DFT results

Fe₃NiZnB₄ (space group #44)
functional: DFT-r2SCAN
unit cell volume (18 atoms): 156.1 Å³
volume per atom: 8.670 Å³

Rh₄Pd₅ (space group #139)
functional: PET-OMat-S (machine-learned potential)
unit cell volume (18 atoms): 264.7 Å³